In3GaN4 (P-4m2) / PET-OMat-S (machine-learned potential) / cell volume: 119.4 Å³ / number of formula units Z: 1 / volume per atom: 14.93 Å³